Computed values

| compound | symmetry | case | functional | remark | result |
|---|---|---|---|---|---|
| Ba2Mn3As2O2 | I4/mmm | (100) surface, 7.8 Å film | DFT-PBEsol | not the ground state | average distance from each atom to its closest neighbor 2.277 Å; separation of the film's two opposite outermost atomic planes 7.053 Å; smallest interatomic separation 1.939 Å |
| Ag2ZnGeS2Se2 | Fmm2 | on the lattice of Ag2CdGeS2Se2 | hybrid DFT (HSE06) | - | average distance from each atom to its closest neighbor 2.410 Å; Zn-site bond length averaged over the 4 nearest neighbours 2.521 Å |
| HfVW2 | Cmmm | on the lattice of NbVW2 | DFT (r2SCAN) | - | average distance from each atom to its closest neighbor 2.615 Å; Hf-site bond length averaged over the 14 nearest neighbours 2.989 Å |
| BaRhAu2 | R-3m | on the lattice of BaRhCu2 | DFT (r2SCAN) | - | average distance from each atom to its closest neighbor 2.730 Å; Au-site bond length averaged over the 6 nearest neighbours 2.707 Å |
| CdLa2N2 | I4/mmm | - | DFT (r2SCAN) | doubtful: two programs disagree under PBEsol | average distance from each atom to its closest neighbor 2.431 Å; cell length c 14.29 Å; Cd-site bond length averaged over the 2 nearest neighbours 2.447 Å |
| ScAg4Al | F-43m | on the lattice of ScCu4Al | DFT (r2SCAN) | - | average distance from each atom to its closest neighbor 2.575 Å; Ag-site bond length averaged over the 6 nearest neighbours 2.437 Å |
| SrAlO3 | Pm-3m | +4.5% shear strain between [110] and [001] | DFT (r2SCAN) | - | average distance from each atom to its closest neighbor 2.048 Å; shortest Al–neighbor distance in the first coordination shell 1.899 Å; maximum first-shell bond length around aluminum 1.899 Å |
| Ba2ScRuO6 | R-3m | on the lattice of Ba2LaRuO6 | DFT-PBEsol | - | average distance from each atom to its closest neighbor 2.232 Å; Sc-site bond length averaged over the 6 nearest neighbours 2.220 Å |
| ScSbTe | I4/mmm | (100) surface, 4.1 Å film | DFT (r2SCAN) | - | average distance from each atom to its closest neighbor 2.854 Å; separation of the film's two opposite outermost atomic planes 3.471 Å; smallest interatomic separation 2.835 Å |
| CrSnO2 | P63/mmc | spins 90° spiral | DFT-PBEsol | - | average distance from each atom to its closest neighbor 2.080 Å |
| HfGeSi2O8 | P3 | +1.6% biaxial strain in the (0001) plane, other dimensions held | DFT (r2SCAN) | - | average distance from each atom to its closest neighbor 1.652 Å; shortest Hf–neighbor distance in the first coordination shell 1.924 Å; maximum first-shell bond length around hafnium 1.939 Å |
| CdHg4S2Se3 | Imm2 | (100) surface plane, 8.5 Å film | DFT (r2SCAN) | - | average distance from each atom to its closest neighbor 2.551 Å; separation of the film's two opposite outermost atomic planes 7.199 Å; smallest interatomic separation 2.489 Å |
| Co4Cu5Ni | P2/m | on the lattice of Co4Pt5Ni | DFT-PBEsol | - | average distance from each atom to its closest neighbor 2.504 Å; Cu-site bond length averaged over the 12 nearest neighbours 2.637 Å |
| Li2MgCl4 | Cmmm | on the lattice of Li2MgBr4 | hybrid DFT (HSE06) | - | average distance from each atom to its closest neighbor 2.597 Å; mean first-shell distance at the Cl site 2.691 Å |
| YAu4Zn3 | R-3m | (10-10) surface, 5.1 Å film | DFT-PBEsol | - | average distance from each atom to its closest neighbor 2.609 Å; separation of the film's two opposite outermost atomic planes 3.243 Å; smallest interatomic separation 2.490 Å |
| ScTi3 | - | (001)-oriented film, about 9 Å thick ({0001} on the underlying hexagonal axes), with Y for the outermost Sc | DFT-PBEsol | - | average distance from each atom to its closest neighbor 2.741 Å; out-of-plane distance between the outermost atoms 8.348 Å; shortest interatomic distance between a substituted site and the remainder of the film 3.061 Å |
| HfTi3C2N2 | R3m | (11-20) surface plane, 7.7 Å film | DFT (r2SCAN) | - | average distance from each atom to its closest neighbor 2.066 Å; separation of the film's two opposite outermost atomic planes 6.374 Å; smallest interatomic separation 1.962 Å |
| antiperovskite Yb3AlC | Pm-3m | on the lattice of Yb3InC | DFT (r2SCAN) | doubtful: two programs disagree under PBEsol | average distance from each atom to its closest neighbor 2.695 Å; Al-site bond length averaged over the 12 nearest neighbours 3.519 Å |